Task: estimate the DFT (r2SCAN) result for Sc2Sn5 (Pmmn).
Answer: width of the hyperbolic range of photon energy 0.00 eV, chroma C* 3, lightness L* 83, redness a* 3, yellowness b* 2 and least plasma energy over polarisations 2.74 eV

Task: estimate the DFT (r2SCAN) result for AlC2Nb3 (P6_3/mmc).
Answer: width of the hyperbolic range of photon energy 0.00 eV, chroma C* 6, lightness L* 80, redness a* 1, yellowness b* 5 and least plasma energy over polarisations 1.94 eV

Q: What does r2SCAN+rVV10 give for GeNiSb (P2_1/c)?
A: The width of the hyperbolic range of photon energy is 0.00 eV, the chroma C* is 1, the lightness L* is 82, the redness a* is 1, the yellowness b* is -1 and the least plasma energy over polarisations is 2.15 eV.

Q: What does DFT (r2SCAN) give for C4HfNb2U (R3m)?
A: The width of the hyperbolic range of photon energy is 0.00 eV, the least plasma energy over polarisations is 3.83 eV, the ratio of the second-greatest to the greatest of the three principal plasma energies is 1, the transmittance of daylight through a film 200 nm thick is 0.00 % and the plasmonic quality −ε1/ε2 at 555 nm is 0.00.

Task: estimate the r2SCAN+rVV10 result for Hf3NZn (Cmcm).
Answer: width of the hyperbolic range of photon energy 0.00 eV, chroma C* 5, lightness L* 75, redness a* -2, yellowness b* 5 and least plasma energy over polarisations 2.69 eV

Task: estimate the DFT (r2SCAN) result for La2C3 (I-43d).
Answer: width of the hyperbolic range of photon energy 0.00 eV, chroma C* 20, lightness L* 68, redness a* -8, yellowness b* 18 and least plasma energy over polarisations 1.40 eV